Computed values

We ran r2SCAN+U on FePdF<sub>4</sub> (P-3) and found that its unit cell volume is 260.3 Å³ and its number of formula units Z is 3.
When NbGe32Si31 (P-43m) is calculated with DFT (r2SCAN), the unit cell volume is 1375 Å³, the number of atoms in the cell is 64 and the volume per atom is 21.49 Å³.
We ran DFT-PBE on Na<sub>4</sub>SnO<sub>4</sub> (P-1) and found that its unit cell volume is 281.5 Å³, its number of formula units Z is 2 and its volume per atom is 15.64 Å³.
When Li<sub>17</sub>MnTiTa<sub>17</sub>O<sub>36</sub> (Cm) is calculated with DFT (r2SCAN), the unit cell volume (Z = 2) is 1369 Å³.
When Mg<sub>3</sub>Y<sub>4</sub>Ag (P4/mmm) is calculated with DFT-PBEsol, the unit cell volume is 203.4 Å³ and the number of formula units Z is 1.
When Ga<sub>2</sub>Al<sub>4</sub>O<sub>9</sub> (C2/m) is calculated with r2SCANh, the unit cell volume (Z = 4) is 576.0 Å³.
When BaCu<sub>2</sub>O<sub>2</sub> (I4<sub>1</sub>/amd) is calculated with DFT-PBEsol, the unit cell volume is 322.4 Å³ and the number of formula units Z is 4.
We ran DFT-PBEsol on InAl<sub>3</sub>As<sub>4</sub> (I-42m) (remark: doubtful: two programs disagree under PBEsol) and found that its unit cell volume is 384.2 Å³ and its number of atoms in the cell is 16.